Computed values

Compound & Symmetry & System & Functional & Result \\
\hline
ScHo$_{3}$O$_{6}$ & R$\bar{3}$, no. 148 & 600 K & r2SCAN meta-GGA & phonon frequency at 50% of cumulative κ$_{lat}$ (grain size 100 nm) 65 cm-1; phonon frequency at 90% of cumulative κ$_{lat}$ (grain size 100 nm) 139 cm-1 \\
Sn$_{2}$HgMgP$_{4}$ & I$\bar{4}$, no. 82 & 600 K & r2SCAN+rVV10 & phonon frequency at 50% of cumulative κ$_{lat}$ (grain size 100 nm) 65 cm-1; phonon frequency at 90% of cumulative κ$_{lat}$ (grain size 100 nm) 122 cm-1 \\
B$_{2}$SeS$_{2}$ & I4$_{1}$md, no. 109 & 600 K & r2SCAN meta-GGA & phonon frequency at 50% of cumulative κ$_{lat}$ (grain size 100 nm) 113 cm-1; phonon frequency at 90% of cumulative κ$_{lat}$ (grain size 100 nm) 294 cm-1 \\
ZnCaGe$_{2}$O$_{6}$ & C2/c, no. 15 & 600 K & r2SCAN meta-GGA & phonon frequency at 50% of cumulative κ$_{lat}$ (grain size 100 nm) 65 cm-1; phonon frequency at 90% of cumulative κ$_{lat}$ (grain size 100 nm) 204 cm-1 \\
SrCoOSe & P63mc & at 300 K & r2SCAN meta-GGA & phonon frequency at 50% of cumulative κ$_{lat}$ (grain size 100 nm) 81 cm-1; phonon frequency at 90% of cumulative κ$_{lat}$ (grain size 100 nm) 147 cm-1 \\
Sc$_{2}$ZnGeO$_{6}$ & R3, no. 146 & 600 K & r2SCAN meta-GGA & phonon frequency at 50% of cumulative κ$_{lat}$ (grain size 100 nm) 76 cm-1; phonon frequency at 90% of cumulative κ$_{lat}$ (grain size 100 nm) 280 cm-1 \\
ordered Mg$_{2.5}$Zn$_{0.5}$N$_{2}$ & Pmmn, no. 59 & 600 K & r2SCAN meta-GGA & phonon frequency at 50% of cumulative κ$_{lat}$ (grain size 100 nm) 96 cm-1; phonon frequency at 90% of cumulative κ$_{lat}$ (grain size 100 nm) 370 cm-1 \\
KNdGeS4 & P21 & at 300 K & r2SCAN+rVV10 & phonon frequency at 50% of cumulative κ$_{lat}$ (grain size 100 nm) 38 cm-1; phonon frequency at 90% of cumulative κ$_{lat}$ (grain size 100 nm) 158 cm-1 \\
CdSc2Se4 & Fd-3m & at 600 K & r2SCAN+rVV10 & phonon frequency at 50% of cumulative κ$_{lat}$ (grain size 100 nm) 42 cm-1; phonon frequency at 90% of cumulative κ$_{lat}$ (grain size 100 nm) 148 cm-1 \\
Ba3CoScO6 & R-3c & at 600 K & r2SCAN+U & phonon frequency at 50% of cumulative κ$_{lat}$ (grain size 100 nm) 94 cm-1; phonon frequency at 90% of cumulative κ$_{lat}$ (grain size 100 nm) 317 cm-1 \\
langasite-type NbGa$_{3}$Sr$_{3}$Si$_{2}$O$_{14}$ & - & 600 K & r2SCAN meta-GGA & phonon frequency at 50% of cumulative κ$_{lat}$ (grain size 100 nm) 61 cm-1; phonon frequency at 90% of cumulative κ$_{lat}$ (grain size 100 nm) 336 cm-1 \\
VZnO$_{3}$F & P2$_{1}$/m, no. 11 & 300 K & r2SCAN meta-GGA & phonon frequency at 50% of cumulative κ$_{lat}$ (grain size 100 nm) 155 cm-1; phonon frequency at 90% of cumulative κ$_{lat}$ (grain size 100 nm) 653 cm-1 \\
ordered GaSe$_{0.5}$S$_{0.5}$ & P$\bar{3}$m1, no. 164 & 300 K & r2SCAN+rVV10 & phonon frequency at 50% of cumulative κ$_{lat}$ (grain size 100 nm) 75 cm-1; phonon frequency at 90% of cumulative κ$_{lat}$ (grain size 100 nm) 128 cm-1 \\
NiSrSi$_{2}$O$_{6}$ & C2/c, no. 15 & 600 K & r2SCAN+U & phonon frequency at 50% of cumulative κ$_{lat}$ (grain size 100 nm) 101 cm-1; phonon frequency at 90% of cumulative κ$_{lat}$ (grain size 100 nm) 493 cm-1 \\
PrRbS$_{2}$ & R$\bar{3}$m, no. 166 & 300 K & r2SCAN+rVV10 & phonon frequency at 50% of cumulative κ$_{lat}$ (grain size 100 nm) 62 cm-1; phonon frequency at 90% of cumulative κ$_{lat}$ (grain size 100 nm) 121 cm-1 \\
SnZrSe$_{4}$ & Imm2, no. 44 & 600 K & r2SCAN+rVV10 & phonon frequency at 50% of cumulative κ$_{lat}$ (grain size 100 nm) 43 cm-1; phonon frequency at 90% of cumulative κ$_{lat}$ (grain size 100 nm) 86 cm-1 \\
CoSeO₄·H₂O & No. 15 & at 300 K & r2SCAN+U & phonon frequency at 50% of cumulative κ$_{lat}$ (grain size 100 nm) 68 cm-1 \\
double perovskite Ba$_{2}$NaIO$_{6}$ & - & 300 K & r2SCAN meta-GGA & phonon frequency at 50% of cumulative κ$_{lat}$ (grain size 100 nm) 72 cm-1; phonon frequency at 90% of cumulative κ$_{lat}$ (grain size 100 nm) 255 cm-1 \\
Hf$_{2}$MnBa$_{3}$O$_{9}$ & P$\bar{3}$m1, no. 164 & 300 K & r2SCAN+U & phonon frequency at 50% of cumulative κ$_{lat}$ (grain size 100 nm) 88 cm-1; phonon frequency at 90% of cumulative κ$_{lat}$ (grain size 100 nm) 314 cm-1 \\
CuLaSrS$_{3}$ & Pnma, no. 62 & 300 K & r2SCAN meta-GGA & phonon frequency at 50% of cumulative κ$_{lat}$ (grain size 100 nm) 54 cm-1; phonon frequency at 90% of cumulative κ$_{lat}$ (grain size 100 nm) 114 cm-1 \\